DFT results

DFT (r2SCAN) predicts that Cl3Cu3I3Tm [P-31m, No. 162] has a conventional cell volume (Z = 2) of 591.6 Å³.
r²SCAN+rVV10 predicts that AgCNO [P2_1/m, No. 11] has a conventional cell volume (Z = 2) of 112.0 Å³.
hybrid DFT (HSE06) predicts that CoIn16Si15O48 [P312] has a conventional cell volume (80 atoms) of 1066 Å³.
DFT (PBE) predicts that NbTaTe5 [Pm, No. 6] has a conventional cell volume (Z = 1) of 253.1 Å³.
DFT (r2SCAN) gives Se4Tc2V [P1, No. 1] a conventional cell volume (Z = 2) of 295.0 Å³ and a volume per atom of 21.07 Å³.
DFT (PBEsol) predicts that hexagonal CW [P-6m2, No. 187] has a conventional cell volume (2 atoms) of 20.58 Å³.
hybrid DFT (HSE06) gives F4Tl2Zn [I4/mmm, No. 139] a conventional cell volume (Z = 2) of 245.1 Å³.
r²SCAN+rVV10 gives Ra3SSe3Sn [R3m, No. 160] a conventional cell volume (hexagonal axes, 24 atoms) of 871.9 Å³.
PET-OMat-S+D3(BJ) (machine-learned potential) gives Sr2SbBr [R-3m] a conventional cell volume (hexagonal axes, 12 atoms) of 428.2 Å³ and a volume per atom of 35.68 Å³.
DFT (PBE) predicts that TeZn has a conventional cell volume (8 atoms) of 234.1 Å³.
PET-MAD-S 1.6 (machine-learned potential) gives Ga3Ru2Sr [P6/mmm, No. 191] a conventional cell volume of 109.3 Å³ and a number of formula units Z of 1.
DFT (r2SCAN) predicts that As5Ga4In [I-4, No. 82] has a conventional cell volume of 475.9 Å³ and a number of formula units Z of 2.
MACE-MPA-0 (machine-learned potential) predicts that CsK3Cl4 [Cmmm] has a conventional cell volume of 568.0 Å³ and a number of formula units Z of 2.
revPBE gives LiZn3 [P6_3/mmc, No. 194] a conventional cell volume (Z = 2) of 113.4 Å³.
PET-OMat-S+D3(BJ) (machine-learned potential) gives LiRbSe [P4/nmm, No. 129] a conventional cell volume of 152.7 Å³ and a number of formula units Z of 2.
r²SCAN+D4 predicts that O7SeTe2 [Pmn2_1, No. 31] has a conventional cell volume of 304.6 Å³ and a number of atoms in the cell of 20.
TPSS gives Al7Rh [P4/mmm, No. 123] a conventional cell volume (Z = 1) of 122.2 Å³.
PET-MAD-S 1.6 (machine-learned potential) gives SSn2Te [Cm, No. 8] a conventional cell volume of 234.3 Å³ and a number of formula units Z of 2.
MACE-MPA-0 (machine-learned potential) predicts that CrNi3 [P6_3/mmc, No. 194] (remark: not the ground state) has a conventional cell volume of 89.39 Å³, a number of formula units Z of 2 and a volume per atom of 11.17 Å³.
DFT (r2SCAN) predicts that AgCa6Zn5 [Cmmm, No. 65] has a conventional cell volume (Z = 2) of 587.5 Å³.
DFT (r2SCAN) predicts that Co7Ag [Fm-3m] has a conventional cell volume of 373.4 Å³, a number of atoms in the cell of 32 and a volume per atom of 11.67 Å³.
hybrid DFT (HSE06) gives Fe3NiZr2 [R-3m, No. 166] (remark: not the ground state; doubtful) a conventional cell volume (hexagonal axes, 18 atoms) of 283.4 Å³.
DFT (PBEsol) predicts that AuFePt2 [P4/mmm, No. 123] (remark: not the ground state) has a conventional cell volume of 59.40 Å³, a number of formula units Z of 1 and a volume per atom of 14.85 Å³.
r²SCANh predicts that O7Si2Sm4Te3 [I4_1/amd, No. 141] has a conventional cell volume (128 atoms) of 2237 Å³.